First-principles data

We ran GFN1-xTB (tight binding) on SiGe7 in Cm, monoclinic and found that its unit cell volume is 384.3 Å³, its number of atoms in the cell is 16 and its volume per atom is 24.02 Å³.
We ran PBE on Li3B2C6 in P6/mmm and found that its volume of the unit cell (11 atoms) is 85.80 Å³.
When germylrubidium in P21/m, monoclinic is calculated with HISS, the volume of the unit cell (Z = 2) is 190.0 Å³.
When RuPt in P4/nmm, tetragonal is calculated with r2SCAN, the unit cell volume is 57.56 Å³, the number of atoms in the cell is 4 and the volume per atom is 14.39 Å³.